Simulation summary

MgAl2Se4 (space group P-42m) by PET-OMAD-S (machine-learned potential) -> frequency of the lowest Γ-point optical mode (negative values denote imaginary frequencies) 81.73 cm⁻¹, average κ_L at 300 K 9.176 W/(m·K), lattice thermal conductivity κ_⊥ (normal to c) at 300 K 10.79 W/(m·K), lattice contribution to the c-axis thermal conductivity at 300 K 5.957 W/(m·K), κ_l,avg (300 K, no isotope scattering) 9.539 W/(m·K)
K3AlF6 (space group Fm-3m), holes by HSE06 with spin–orbit coupling (remark: The holes are so heavy that they may hop rather than move in bands, which the calculation assumes) -> maximum power factor divided by relaxation time at 300 K 19 ×10¹⁰ W/(m K² s), maximum power factor divided by relaxation time at 600 K 18 ×10¹⁰ W/(m K² s), maximum power factor divided by relaxation time at 900 K 15 ×10¹⁰ W/(m K² s)
La2MnIr3Sb4 (space group P-4m2), 193Ir Mössbauer spectrum by DFT-r2SCAN -> average isomer shift relative to Ir metal -0.42 mm/s
Zr2CoSi (space group P2_1/m) by DFT-r2SCAN -> net magnetization 0.00 Bohr magnetons per atom
Y6SeS5 (space group C2/m) by DFT-r2SCAN -> imaginary part of the dielectric constant due to interband transitions at 0.5 eV 42, imaginary part of the dielectric constant due to interband transitions at 0.75 eV 38, imaginary part of the dielectric constant due to interband transitions at 1 eV 26, imaginary part of the dielectric constant due to interband transitions at 1.25 eV 10, imaginary part of the dielectric constant due to interband transitions at 1.5 eV 5.6, imaginary part of the dielectric constant due to interband transitions at 2 eV 2.7
β-BaHfP2O8 by DFT-PBEsol -> average volume per atom 14.8 A^3/atom
Th2IrAs2 (space group P6_3/mmc) by DFT-r2SCAN -> quadrupole asymmetry parameter for thorium 0.00
CsK2CoO2 (space group I4/mmm) by r2SCAN and HSE06 -> frequency of the strongest IR mode 709 cm⁻¹, absolute infrared intensity of the most intense band 934 km/mol, total infrared intensity 1599 km/mol, highest polar LO phonon frequency 786 cm⁻¹
Fr3La(PO4)2 (space group P-3m1) by DFT-r2SCAN -> electron occupation of the 5d subshell per lanthanum atom 1.2, barycentre of the filled part of the La 5d band referenced to the valence band edge E_v -3.48 eV, electron occupation of the 4f subshell per lanthanum atom 0.2, barycentre of the filled part of the La 4f band referenced to the valence band edge E_v -2.18 eV, electron occupation of the 3p subshell per phosphorus atom 1.1, barycentre of the filled part of the P 3p band referenced to the valence band edge E_v -4.50 eV
CsNbS2 (space group P-6m2) by DFT-r2SCAN -> average volume per atom 22.6 A^3/atom
NbV2Sn (space group P4/mmm) by DFT-r2SCAN -> electron occupation of the 5p subshell per tin atom 3.0, DOS-weighted average of E − E_F over occupied Sn 5p states -3.56 eV
ZnMo2O4 (space group Fd-3m) by r2SCAN+U -> calculated bandgap energy 2.44 eV
SrNi4As2 (space group R-3m) by DFT-r2SCAN -> unscreened plasma energy of the conduction electrons 3.81 eV, smallest eigenvalue of the unscreened plasma frequency tensor 1.18 eV, energy of the lowest plasmon mode 15.42 eV, plasmonic figure of merit −ε′/ε″ at 633 nm 0.30, total solar absorptance of an opaque surface 44 %, T_lum (film thickness 10 nm) 38 %
ScAlWO6 (space group P-31c) by r2SCAN+D3(BJ) -> frequency of the lowest Γ-point optical mode (negative values denote imaginary frequencies) 112.2 cm⁻¹, ε_∞ (isotropic average) 4.721, directionally averaged long-wavelength refractive index 2.173, refractive index difference n_e − n_o -0.090
Sr5Mg (space group R32) by DFT-r2SCAN -> lattice parameter a 7.135 angstrom, c-axis lattice parameter 20.29 angstrom
Mg6Sn2Si (space group Immm) by HSE06 with spin–orbit coupling -> undoped thermopower at 300 K with ∇T along c -239 μV/K, undoped thermopower at 600 K with ∇T along c -183 μV/K, undoped thermopower at 900 K with ∇T along c -151 μV/K
Sc4RhGa2Al (space group R-3m) by DFT-r2SCAN -> electron occupation of the 3d subshell per scandium atom 1.9, DOS-weighted average of E − E_F over occupied Sc 3d states -2.18 eV, electron occupation of the 4d subshell per rhodium atom 8.4, DOS-weighted average of E − E_F over occupied Rh 4d states -2.83 eV, electron occupation of the 4s subshell per gallium atom 1.2, DOS-weighted average of E − E_F over occupied Ga 4s states -6.95 eV
LaBiAl2O6 (space group Imm2) by DFT-r2SCAN (remark: signs depend on the cell's orientation) -> SHG coefficient d31 -7.16 pm/V, SHG coefficient d33 -2.29 pm/V, SHG coefficient d32 -0.44 pm/V
Cu10Co4MnSn5S20 (space group I-4) by DFT-r2SCAN -> distance to the convex hull 0.0 meV/atom, cohesive energy (E_coh) 3.91 eV atom⁻¹, mass density 4.58 g/cm3, formation enthalpy with spin-orbit coupling -0.494 eV atom⁻¹
Sr3Zn2In4 (space group C2/m) by DFT-r2SCAN -> unscreened plasma energy of the conduction electrons 3.31 eV, smallest eigenvalue of the unscreened plasma frequency tensor 2.80 eV, energy of the lowest plasmon mode 10.75 eV, plasmonic figure of merit −ε′/ε″ at 633 nm 0.22, total solar absorptance of an opaque surface 43 %, T_lum (film thickness 10 nm) 27 %
AgBiSeS (space group P6_3mc) by r2SCAN+rVV10 -> mass density 6.89 g/cm3
ordered Ba0.75Sr0.25 (space group I4/mmm) by rMS-RPBEl -> E_f 0.02 eV atom⁻¹
wurtzite ZnO (space group P63mc), Na on Zn's site next to a vacancy of Zn by DFT-r2SCAN -> metastable (1-/2-) level relative to the valence band maximum 0.55 eV
Sr2UNpS6 (space group P21/c) by r2SCAN+rVV10 -> size of the spin moment per uranium atom with spin-orbit interaction included 1.70 μB, size of the spin moment per neptunium atom with spin-orbit interaction included 2.82 μB, total spin mag. moment incl. SO coupling 4.75 μB per formula unit